| Compound | Space group | Theory | Largest electrons' part of the Pockels coefficient [pm/V] | Refractive index |
|---|---|---|---|---|
| strontium ye'elimite (Sr₄Al₆O₁₂(SO₄)) | I4̄3m | r2SCAN | 0.17 | 1.565 |